Computed values

compound & space group & method & remark & magnetic moment [μB/formula unit] \\
\hline
tetragonal NH$_4$(Cl$_2$)$_2$Cl & I$\bar{4}$2m & optB86b-vdW & - & 0.00 \\
tetragonal CsTlSe & P4/nmm & r²SCAN+rVV10 & - & 0.00 \\
MoPt3S8 & C2/m & r²SCAN+rVV10 & not the ground state & 2.00 \\
triclinic Cu$_2$ZnSiSeS$_3$ & P1 & r²SCAN+rVV10 & - & 0.00 \\
tetragonal Cu$_2$CdSnO$_4$ & P4mm & PBE & doubtful & 0.25 \\
hexagonal YPtSn & P$\bar{6}$2m & r2SCAN & - & 0.00 \\
orthorhombic FeCoPtNi & Pmmm & PBE & - & 5.64 \\
orthorhombic PbCu$_2$O$_3$ & Pmmn & r²SCAN+U+rVV10 & - & 0.00 \\
hexagonal HfRhGe & P$\bar{6}$2m & r2SCAN & - & 0.00 \\
trigonal Ba$_2$LaN$_2$H & P$\bar{3}$m1 & HSE06 & - & 0.00 \\
tetragonal GdNi$_2$B$_2$ & I4/mmm & r2SCAN & - & 7.98 \\
hexagonal NiNb$_3$N$_2$ & P$\bar{6}$m2 & r2SCAN & - & 0.00 \\
orthorhombic zinc hydroxide fluoride & Pnma & r²SCAN+rVV10 & - & 0.00 \\
Pd7Cu & Fm-3m & r2SCAN & the magnetic order is undecided & 1.81 \\
MgSiF6 & Fm-3m & HSE06 & - & 0.00 \\
LiPN2 & I-42d & r2SCAN & - & 0.00 \\
Al3AsS3 & Pmm2 & r2SCAN & - & 0.00 \\
KCa3Ni3Ru6P9 & Fmmm & r2SCAN & - & 0.00 \\
tetragonal La$_2$Ce$_2$Al$_3$O$_{10}$ & I4/mmm & PBE & - & 2.2 \\
triclinic Li$_2$SrPuBr$_8$ & P$\bar{1}$ & r²SCAN+rVV10 & - & 4.00 \\
monoclinic CaLaCrMoO$_6$ & Pc & r²SCAN+U & - & 1.0 \\
Sr4CoFeN4 & P21/m & r2SCAN & the magnetic order is undecided & 0.66 \\
hexagonal BaTl$_5$ & P6/mmm & PBEsol & - & 0.00 \\
orthorhombic LaCdAl$_2$ & Cmcm & r2SCAN & - & 0.00 \\